First-principles data

Tl2CO3 in C2/m
functional: r2SCAN+rVV10 and r2SCAN
electron Frohlich coupling: 2.70
electron polaron binding: 88 meV
electron polaron mass: 1.0 m_e
hole Frohlich coupling: 3.78
hole polaron binding: 125 meV
hole polaron mass: 3.0 m_e

ruarsite (RuAsS)
functional: r²SCAN
electron Frohlich coupling: 0.373
electron polaron binding: 15 meV
electron polaron mass: 1.4 m_e
mean longitudinal polar phonon: 39 meV

BeZnSe2 in Cm
functional: r²SCAN
electron Frohlich coupling: 0.442
electron polaron binding: 19 meV
electron polaron mass: 0.24 m_e
hole Frohlich coupling: 0.788
hole polaron binding: 34 meV
mean longitudinal polar phonon: 43 meV

Mg2CdSeS2 in Cmc21
functional: r2SCAN+rVV10 and r2SCAN
electron Frohlich coupling: 0.805
electron polaron binding: 32 meV
electron polaron mass: 0.28 m_e
hole Frohlich coupling: 2.10
hole polaron binding: 86 meV
hole polaron mass: 2.9 m_e

Y3NaSiS7 in P63
functional: r²SCAN
electron Frohlich coupling: 1.79
electron polaron binding: 66 meV
electron polaron mass: 1.3 m_e
hole Frohlich coupling: 2.39
hole polaron binding: 88 meV
hole polaron mass: 2.7 m_e

paraelectric SbSI in Pnma
functional: r2SCAN+rVV10 and r2SCAN
electron Frohlich coupling: 1.93
electron polaron binding: 29 meV
electron polaron mass: 0.57 m_e
hole Frohlich coupling: 2.65
hole polaron binding: 41 meV
hole polaron mass: 1.5 m_e

LaSrON in R3m
functional: r²SCAN
electron Frohlich coupling: 1.99
electron polaron binding: 121 meV
electron polaron mass: 0.96 m_e
mean longitudinal polar phonon: 59 meV

ZrPtBa2O6 in Fm-3m
functional: r²SCAN
electron Frohlich coupling: 1.69
electron polaron binding: 110 meV
hole Frohlich coupling: 3.26
hole polaron binding: 217 meV